We ran the RPA on formation and cohesion (on r2SCAN's orbitals) on Li3CoFeS4 (space group P1) and found that its cohesive energy by the RPA is 3.58 eV per atom.

When AlAsO3 (space group R-3) is calculated with the RPA on formation and cohesion (on r2SCAN's orbitals), the cohesive energy by the RPA is 5.07 eV per atom.